Crystal, Space group, Theory, Sommerfeld coefficient γ [mJ/(mol K²)]
B2 YbZn, Pm-3m, PBEsol with the coupling to phonons, 4.19